r2SCAN+rVV10 predicts that Al$_{0.36}$Ge$_{0.3}$Zr$_{0.19}$La$_{0.15}$O$_{1.75}$ glass (remark: a learned potential made the glass) has a vibrational entropy at 300 K of 2.14 k_B per atom and a zero-point vibrational energy of 76.9 meV atom⁻¹.
r2SCAN+rVV10 gives Se$_{0.69}$As$_{0.26}$S$_{0.05}$ glass (remark: a learned potential made the glass) a vibrational entropy at 300 K of 5.10 k_B per atom and a zero-point vibrational energy of 26.3 meV atom⁻¹.